Computed values

When C₄H₁₀F₄PbS₂ (space group P2₁/c, No. 14) is calculated with MGGAC, the theoretical smallest direct gap is 3.650 eV.
We ran HSE06 on ZnCd₃Se₃Te (space group Cm, No. 8) (at 4.5 GPa) and found that its theoretical smallest direct gap is 1.516 eV.